formula & space group & functional & mean interband ε2 from 800 to 2500 nm \\
\hline
Sr2Ga7Sn & P-4m2 & DFT (r2SCAN) & 25 \\
MgCoSi3 & Cmmm & DFT (r2SCAN) & 26 \\